Simulation summary

zinc-blende GaN in F4̄3m was studied in LDA, where its volume of the conventional unit cell equals 88.72 Å³, its number of atoms in the cell equals 8 and its volume per atom equals 11.09 Å³.
Within r²SCAN+D3(BJ), fcc Xe in Fm3̄m is found to have a volume of the conventional unit cell (4 atoms) of 244.9 Å³.
AgHg₂AlSe₄ in I4̄2m was studied in PET-OMAD-S (machine-learned potential), where its volume of the conventional unit cell (16 atoms) equals 421.5 Å³.
Within PBE, SnGeSi in Cm is found to have a volume of the conventional unit cell of 315.7 Å³ and a number of formula units Z of 4.
Within PET-OMat-S (machine-learned potential), WMoIrAl in Pmmm is found to have a volume of the conventional unit cell of 60.32 Å³ and a number of formula units Z of 1.
ZrSi2-type HfGe₂ was studied in r²SCAN, where its volume of the conventional unit cell equals 213.6 Å³ and its number of atoms in the cell equals 12.
Within r²SCAN, BaCuScSe₃ in P2₁/m is found to have a volume of the conventional unit cell of 301.7 Å³ and a number of atoms in the cell of 12.
Within HSE06, Nb₄VCrC₂N₄ in Cm is found to have a volume of the conventional unit cell of 240.9 Å³ and a number of formula units Z of 2.